formula & symmetry & theory & volume [Å³/atom] \\
\hline
MnAuF$_{6}$ & C2/c, #15 & r2SCAN+U & 13 \\
Ag$_{2}$Li$_{2}$TiS$_{4}$ & Aem2, #39 & GGA-PBEsol & 20 \\
Ac$_{2}$Ir$_{5}$B$_{4}$ & Fmmm, #69 & r²SCAN & 15 \\
Zn2HfSiO6 & R3 & r2SCAN+D3(BJ)-ATM & 10 \\